indium aluminum gallium antimonide (InAl2Ga2Sb5) (Imm2) by DFT-r2SCAN → mean interatomic distance between gallium and its 4 nearest neighbouring atoms 2.667 Å